First-principles data

Within r²SCAN+D3(BJ), NbBr₅ (I4/m) is found to have a unit cell volume (Z = 2) of 371.3 Å³.
LaMg2GaO5 (C2/m) was studied in r²SCAN, where its volume of the unit cell equals 856.8 Å³ and its number of atoms in the cell equals 72.
rutile RhO₂ was studied in GGA-PBEsol, where its conventional cell volume (6 atoms) equals 61.41 Å³.
Within r²SCAN, Ga₃BP₄ (R3m) is found to have a unit-cell volume (hexagonal axes, 24 atoms) of 434.6 Å³ and a volume per atom of 18.11 Å³.
Within GGA-PBEsol, TiMoCr2C2 (P4mm) is found to have a cell volume (6 atoms) of 63.82 Å³ and a volume per atom of 10.64 Å³.
Al₃PAs₂ (P3m1) was studied in MACE-MPA-0 (machine-learned potential), where its unit cell volume (Z = 1) equals 134.5 Å³.
Within GGA-PBE, LuGaGe (Imma) is found to have a volume of the conventional unit cell of 237.5 Å³, a number of atoms in the cell of 12 and a volume per atom of 19.79 Å³.
Within GGA-PBEsol, LaZnInGa₂ (Imm2) is found to have a unit cell volume (Z = 2) of 208.9 Å³.
Within r²SCAN, Ba2Mn4Pb3Ge (Amm2) (remark: not the ground state) is found to have a volume of the conventional unit cell of 545.3 Å³ and a number of formula units Z of 2.
TbZrVO6 (P-1) was studied in r²SCAN, where its cell volume equals 856.8 Å³ and its number of formula units Z equals 8.
CaYPt₂ (C2) was studied in HSE06, where its cell volume (Z = 2) equals 180.3 Å³ and its volume per atom equals 22.54 Å³.
PbNiF₈ (P1̄) was studied in r²SCAN+rVV10, where its volume of the conventional unit cell equals 120.2 Å³ and its number of atoms in the cell equals 10.